Calculated properties

Mn$_{3}$Rh (P$\bar{4}$m2, No. 115) by LDA => net magnetic moment 0.00 μB/atom
perovskite CrPuO$_{3}$ by r2SCAN+U => net magnetic moment 1.00 μB/atom
Li$_{2}$BaCrO$_{4}$ (I$\bar{4}$2m, No. 121), at the lattice parameters of Li$_{2}$SrCrO$_{4}$ by PBEsol => net magnetic moment 0.25 μB/atom
SrMnRhAs$_{2}$ (F222, No. 22) by r2SCAN => net magnetic moment 0.00 μB/atom